Calculated properties

RhGeSe in No. 4 by DFT-r2SCAN -> K/G 1.68, compressional wave velocity 5.43 km/s, shear-wave speed cs 3.13 km/s, average sound velocity 3.48 km/s, ΘD 396 K, κ_min 0.95 W/m-K